Calculated properties

crystal, space group, method, remark, barrier to splitting adsorbed NH3 in r2SCAN [eV], barrier to splitting gaseous NH3 in r2SCAN [eV], energy of NH3's fragments side by side in r2SCAN [eV], transition-state energy for splitting NH3 in r2SCAN [eV]
La3Tl(111) slab, Pm-3m, r2SCAN, "on (111), next to La", 0.93, 0.19, -1.59, 0.189